Simulation summary

* LuScSi (I4/mmm): r2SCAN volume of the unit cell (Z = 4) 261.1 Å³
* CdCo2Si (Cmmm): r2SCAN+rVV10 volume of the unit cell 97.69 Å³, number of formula units Z 2, volume per atom 12.21 Å³
* CGe (P-6m2): GFN1-xTB (tight binding) volume of the unit cell (Z = 1) 22.67 Å³
* Al2Se4Zn (I-42m): PET-OMat-S+D3(BJ) (machine-learned potential) volume of the unit cell (Z = 2) 327.3 Å³
* La6ScSe8 (Fm-3m): r2SCAN+rVV10 volume of the unit cell (60 atoms) 1747 Å³
* CaPb2O5 (C2/c): PET-OMat-S+D3(BJ) (machine-learned potential) volume of the unit cell 499.6 Å³, number of formula units Z 4, volume per atom 15.61 Å³
* BaS16Zn15 (Pm): r2SCANh volume of the unit cell 657.6 Å³, number of atoms in the cell 32, volume per atom 20.55 Å³
* TaW2Ti (C2/m): HSE06 volume of the unit cell (8 atoms) 131.1 Å³
* NO3PSr2 (Pnma): r2SCAN volume of the unit cell 390.3 Å³, number of formula units Z 4
* NiPtSn2Zr2 (R3m): PBEsol volume of the unit cell (hexagonal axes, Z = 3) 359.5 Å³, volume per atom 19.97 Å³
* CsK3Cl4 (Im-3m): LDA volume of the unit cell 420.4 Å³, number of formula units Z 2
* CaCoO2 (Fd-3m): r2SCAN+U volume of the unit cell 736.0 Å³, number of atoms in the cell 64